Calculated properties

At the r2SCAN level, CaC2-type BaO2 (at 5 GPa) shows a hole mass (harmonic mean over directions) of 2.947 m_e. At the PBEsol+D3(BJ) level, ordered Mg0.75Zn0.25O (#221) (remark: doubtful) shows a hole mass (harmonic mean over directions) of 0.780 m_e. At the PBEsol level, C2SiZr (#156) (remark: doubtful) shows a hole mass (harmonic mean over directions) of 0.394 m_e. According to r2SCAN+rVV10, As2I2Na3P (#42) has a hole mass (harmonic mean over directions) of 0.870 m_e.